Simulation summary

Calculations on monoclinic CdMg₃S₃Se [No. 8] with PET-MAD-S 1.6 (machine-learned potential) yield a unit cell volume of 387.2 Å³ and a number of formula units Z of 2. Calculations on C49-titanium disilicide with AM05 yield a unit cell volume (Z = 4) of 165.6 Å³ and a volume per atom of 13.80 Å³.